First-principles data

MoPt₃ (Pm3̄m) / DFT-PBEsol / unit cell volume: 60.35 Å³ / number of atoms in the cell: 4 / volume per atom: 15.09 Å³
alpha-GeTe (R3m) / r2SCAN+rVV10 / unit cell volume (hexagonal axes, 6 atoms): 163.4 Å³ / volume per atom: 27.23 Å³
HfZr₂TiS₈ (Pm) / rVV10 / unit cell volume: 265.8 Å³ / number of atoms in the cell: 12
CeNi₂Al₃ (P6/mmm) / r2SCAN+D3 / unit cell volume (Z = 1): 94.98 Å³
La₄Ag₂PbGa (R3̄m) / DFT-r2SCAN / unit cell volume (hexagonal axes, 24 atoms): 691.1 Å³ / volume per atom: 28.80 Å³
PbMnO₃ (P6₃mc) / r2SCAN+U / unit cell volume (20 atoms): 243.4 Å³ / volume per atom: 12.17 Å³
W₃Ru₃P₂ (Pm) / PET-OMat-S (machine-learned potential) / unit cell volume (8 atoms): 116.5 Å³
LaAg₂Si₂ (I4/mmm) / r2SCAN+D3(BJ)+SOC / unit cell volume: 193.9 Å³ / number of formula units Z: 2 / volume per atom: 19.39 Å³